Crystal  Space group  Functional  Result
cubic intermetallic Pr<sub>3</sub>Sn  Pm-3m  r²SCAN  DOS(E<sub>F</sub>) (with SOC) 1.22 per eV per atom
monoclinic Ga4 Ge1 Ni4 Si1  C2/m  SevenNet-0 (machine-learned potential)  Voigt–Reuss–Hill shear modulus 30.62 GPa; Young's modulus E in the Hill approximation 85.35 GPa; highest Γ-point phonon frequency of the simulation cell 342.5 cm^-1; ΔH<sub>mix</sub> relative to Ni<sub>2</sub>Ga<sub>2</sub>Ge (P-3m1) and Ni<sub>2</sub>Ga<sub>2</sub>Si (P-3m1) -1.700 meV atom⁻¹; Poisson's ratio ν<sub>H</sub> in the Hill approximation 0.394; longitudinal sound velocity v<sub>l</sub> (polycrystalline) 4.855 km s⁻¹